At the r2SCAN level, NiMgO₂ (I4₁/amd) (remark: not the ground state) shows a lowest optical phonon at the zone centre (negative if imaginary) of 198.3 cm⁻¹. At the r2SCAN level, PbMnRb₂S₄ (I-42m) (remark: not the ground state) shows a formation energy of -1.0 eV/atom.